DFT results

MoB3 (C2/m); DFT-PBEsol; unit-cell volume: 134.3 Å³; number of formula units Z: 4